## orthorhombic Cs₂PdI₃Cl (Amm2)
r²SCAN+rVV10 results
conventional cell volume: 623.6 Å³
number of atoms in the cell: 14

## SrScHf2N4 (R-3m)
r2SCAN results
unit-cell volume (hexagonal axes, Z = 3): 306.7 Å³
volume per atom: 12.78 Å³

## Zn2SeTe (R3m)
Stillinger-Weber (force field) results
volume of the unit cell (hexagonal axes): 307.7 Å³
number of atoms in the cell: 12
volume per atom: 25.64 Å³

## monoclinic titanium nitride (Cm)
PET-OMat-S (machine-learned potential) results
unit-cell volume: 86.04 Å³
number of formula units Z: 4

## triclinic Ag₁₆Ga₈B₈Se₃₁S (P1)
HSE06 results
conventional cell volume (64 atoms): 1406 Å³

## monoclinic Ga₄Se₃S (Cm)
PET-OMat-S+D3(BJ) (machine-learned potential) results
unit cell volume (16 atoms): 379.3 Å³

## trigonal In₂GaN₃ (P3m1)
SevenNet-l3i5 (machine-learned potential) results
cell volume V (Z = 2): 175.6 Å³

## monoclinic lithium metaplumbate (C2/c)
r2SCAN results
volume of the conventional unit cell: 256.3 Å³
number of formula units Z: 4

## monoclinic Na₂ZrS₃ (C2/m)
r2SCAN results
conventional cell volume: 504.5 Å³
number of atoms in the cell: 24

## tetragonal MoCo₂Al (P4/mmm)
r2SCAN results
unit cell volume (Z = 1): 47.75 Å³
volume per atom: 11.94 Å³

## tetragonal Na₂Si₃B₁₂ (P4₂/mmc)
r²SCAN+rVV10 results
unit cell volume (Z = 2): 329.5 Å³
volume per atom: 9.690 Å³

## CoNiO2 (P2/m)
rigid-ion Morse (force field) results
remark: doubtful
unit cell volume (Z = 1): 37.44 Å³

## trigonal InGa₂N₃ (P3m1)
RPBE results
volume of the unit cell (Z = 1): 80.98 Å³
volume per atom: 13.50 Å³

## orthorhombic MgPt₂Al₂ (Pmmn)
r2SCAN results
volume of the conventional unit cell: 165.8 Å³
number of formula units Z: 2

## Co3ZnAl2 (P4/mmm)
PBEsol results
volume of the unit cell (Z = 1): 67.49 Å³
volume per atom: 11.25 Å³

## Sr2TiPtO6 (I4/m)
r2SCAN results
volume of the conventional unit cell (20 atoms): 243.4 Å³